DFT results

trigonal ordered MoSe1.5S0.5 (space group P3m1, trigonal), Se antisite on the Mo site (SeMo), 1b site (1/3, 2/3, 0.49), under the growth conditions most favorable for the defect / r2SCAN+rVV10 with HSE06 band edges / formation energy with Fermi level at valence band top (charge 0): 3.27 eV / formation energy with Fermi level at valence band top (charge -1): 4.04 eV / formation energy with Fermi level at valence band top (charge -2): 5.32 eV